crystal; space group; system; method; electronic specific heat coefficient [mJ/(mol K²)]
FeCo3Zn4; P4/mmm, no. 123; using the FeCo3Al4 cell parameters; PBEsol+DMFT; 79.208
Ti2CuAg3; P-6m2, no. 187; -; PBEsol+DMFT; 13.704
ZrNi2P2; I4/mmm; -; PBEsol+DMFT; 4.300
ScNb4Fe5; P4/mmm; -; PBEsol+DMFT; 65.42
Pt5NiAs; P4/mmm, no. 123; -; PBEsol+DMFT; 23.730
TiTaNbRu3; P4mm; -; PBEsol+DMFT; 13.452
Cr4CoNiB4; Pmmm, no. 47; ε_biax = +1% in the (100) plane; PBEsol+DMFT; 23.72
IrRh2; I41/amd, no. 141; (001) surface plane, 5.7 Å slab; PBEsol+DMFT; 10.854
CoTe5; P2/m; at 1 GPa; PBEsol+DMFT; 10.260
Ti5VSn2O2; Amm2, no. 38; at 9 GPa; PBEsol+DMFT; 21.87
Ca2Ti2O5; Pmmm, no. 47; -; PBEsol+DMFT; 12.150
TiPt2Al; P4/mmm, no. 123; (110) surface plane, 4.0 Å slab; PBEsol+DMFT; 10.736
NbPt2; Immm; -; PBEsol+DMFT; 4.053
Zr2NiCu; P21/m, no. 11; -; PBEsol+DMFT; 6.944
Ni12AlAgCu2; P-1, no. 2; ε_biax = -1.5% in the (010) plane; PBEsol+DMFT; 171.2
TiZrVTe6; Cm, no. 8; biaxially strained by +1.6% in the (001) plane, cell otherwise fixed; PBEsol+DMFT; 57.213